Computed values

Zr3Cu4Ge4 (Immm) by PBEsol -> net moment 0.00 μB/atom
CoPt12Zn3 (P4/mmm) by r2SCAN -> states at the Fermi level per eV per atom of its element (Co 3d) 0.63, states at the Fermi level per eV per atom of its element (Pt 5d) 0.80, states at the Fermi level per eV per atom of its element (Zn 3d) 0.013
indium niobate (InNbO4) (P2/c, #13), interstitial hydrogen atom (H_i) by DD-RSH-CAM (remark: further charges may be stable) -> zero phonon line (hole capture at charge 0) 4.84 eV, relaxation energy (hole capture at charge 0) 1.06 eV, mean phonon energy (hole capture at charge 0) 86 meV, lower bound on the Huang Rhys factor (hole capture at charge 0) 12.3, classical barrier to nonradiative capture (hole capture at charge 0) 3.38 eV, emission peak if radiative (hole capture at charge 0) 3.78 eV
Ge4Se3S (P-1, #2), sulfur self-interstitial (S_i), in the growth regime where the defect forms most readily by r²SCAN+rVV10 with HSE06 band edges (remark: further charges may be stable) -> formation energy with Fermi level in mid gap 1.74 eV
Al2MgY3 (P-3m1, #164) by r2SCAN -> states at the Fermi level per eV per atom of its element (Y 4d) 0.73, states at the Fermi level per eV per atom of its element (Al 3p) 0.18
Mn2CdBr6 (C2/m, #12) by rev-vdW-DF2 -> largest spin moment on one atom 4.404 μB
Hg3MgS4 (P-43m, #215), substitutional aluminum impurity at the magnesium site (Al_Mg), in the growth regime where the defect forms most readily by r²SCAN+rVV10 with HSE06 band edges (remark: further charges may be stable) -> formation energy with Fermi level at valence band top (charge +1) -1.32 eV, formation energy with Fermi level at valence band top (charge 0) 0.04 eV
Al3InP3Sb (R3m, #160) by LDA -> volume 23.1 Å³/atom
AgCaSb (Pnma, #62), substitutional lanthanum impurity at the calcium site (La_Ca), in the growth regime where the defect forms most readily by r²SCAN with HSE06 band edges (remark: further charges may be stable) -> formation energy with Fermi level in mid gap 0.77 eV
Ta2WC3 (P-3m1) by r2SCAN -> energy of formation -0.36 eV/atom
NiAgSrF6 (P2_1/c, #14) by r²SCAN+U -> energy above hull 90 meV/atom, density 4.93 g/cm³
LiAgB2Te4 (I-4) by MACE-MPA-0 (machine-learned potential) (remark: doubtful: it relaxed to a cell whose proportions differ from the given one's by over 8%) -> elastic constant C44 8.92 GPa, Poisson's ratio (Hill average) 0.439, longitudinal speed of sound in a polycrystal 2.707 km/s, transverse speed of sound in a polycrystal 0.894 km/s, elastic Debye temperature 104.8 K